[r2SCAN with HSE06 band edges] c-zirconium(IV) nitride [I-43d, cubic], C_N center, in equilibrium with the phases into which the crystal would decompose: formation energy with Fermi level at valence band top (charge +1) = 3.28 eV, formation energy with Fermi level at valence band top (charge 0) = 4.76 eV, formation energy with Fermi level at valence band top (charge -1) = 4.78 eV
[HSE06] Mn3AlO6 [C2/m]: theoretical band gap = 0.0 eV
[r2SCAN+U] Ni27Os2O30 [P-1]: bulk modulus = 206 GPa
[r2SCAN] Mo11W [Immm, orthorhombic], W_Mo× center (site 2 of 5), 24-atom cell: density of states within about 0.4 eV of the Fermi level = 0.579 states/eV per atom
[PBEsol] Ta4Al2CN [P-3m1], O substituting for N, 1 in 4 (remark: doubtful): substitution energy = -0.3 eV
[r2SCAN+U] potassium manganese chloride [Pnma, orthorhombic]: hole mass (along b) = 3.7 m_e, hole mass (along a) = 4.4 m_e, hole mass (along c) = 5.4 m_e
[r2SCAN] W4Gd2O15 [P2_1/c, monoclinic]: rms displacement along one axis at 0 K (Gd) = 0.033 Å, rms displacement along one axis at 0 K (W) = 0.032 Å, rms displacement along one axis at 0 K (O) = 0.065 Å
[r2SCAN] CmCoH4 [Cmcm, orthorhombic]: field gradient Vzz (Co) = 5.62 ×10²¹ V/m², field gradient's asymmetry (Co) = 0.02, quadrupole coupling size (Co) = 57.1 MHz, highest NQR line (Co) = 12.2 MHz